DFT results

Experimentally, CdGa2S4 (I-4) has a smallest direct gap of 3.25 eV (thiogallate, 300 K, forbidden transition, optical). At the r2SCAN+rVV10 level, cadmium thiogallate (CdGa2S4) shows a computed lowest direct bandgap of 2.76 eV. At the DFT-r2SCAN level, trigonal C2 Cr3 Ga2 Ti1 (space group P3m1, no. 156) shows a plasma energy ħω_p of 2.52 eV, a root-mean-square Fermi velocity of 3.02 ×10⁵ m/s, a ρ0λ product of 25.5 ×10⁻¹⁶ Ω m², an ωp,min of 0.36 eV, a maximum plasma energy ħω_p of 3.08 eV and a ρλ along the most favorable axis of 17.2 ×10⁻¹⁶ Ω m². At the r2SCAN+rVV10 level, Cs2Yb2AsP (space group P4mm) shows a worst-axis ρ0λ of 626 ×10⁻¹⁶ Ω m². At the DFT-r2SCAN level, tetragonal In1 Mg1 Ni2 (space group P4/mmm, no. 123) shows a bare Drude plasma energy of 6.03 eV, a minimum Drude plasma frequency over polarization directions of 5.80 eV, a lowest-energy plasmon of 13.60 eV, a Q_LSP (−ε′/ε″) at 633 nm of 0.31, a total solar absorptance of an opaque surface of 39 % and a visible transmittance T_vis at a film thickness of 10 nm of 41 %. At the r2SCAN+U level, monoclinic Co1 Cu1 F6 Sr1 (space group C2, no. 5) shows an effective electron mass at 5° to the [101] direction of 35 m0. According to DFT-HSE06, orthorhombic La1 Si1 Zr2 (space group Cmcm, no. 63) has a DOS within ~0.2 eV of EF of 0.832 states/eV per atom. At the r2SCAN with HSE06 band edges level, aluminum at the titanium position in monoclinic Cu2 Te3 Ti1 (space group C2/m, no. 12) shows a transition level ε(0/-) measured from the VBM of 0.01 eV and a transition level ε(0/-) measured down from the CBM of 0.38 eV. According to HSE06+D3, ZrTeHBr (space group R3m) has a computed smallest valence-to-conduction band gap at the same k-point of 2.497 eV.